{"compound": "monoclinic Ra2SrWO6", "space_group": "C2/m", "method": "PET-MAD-S 1.6 (machine-learned potential)", "cell volume V (20 atoms) [Å³]": 332.9}
{"compound": "tetragonal In3GaP4", "space_group": "I-42m", "method": "HSE06 hybrid DFT", "cell volume V [Å³]": 387.7, "number of formula units Z": 2, "volume per atom [Å³]": 24.23}
{"compound": "trigonal ScAlBN3", "space_group": "P3m1", "method": "SevenNet-l3i5 (machine-learned potential)", "cell volume V [Å³]": 62.02, "number of atoms in the cell": 6}
{"compound": "rhombohedral NbMoCSi", "space_group": "R3m", "method": "DFT (PBEsol)", "cell volume V (hexagonal axes) [Å³]": 160.0, "number of formula units Z": 3, "volume per atom [Å³]": 13.34}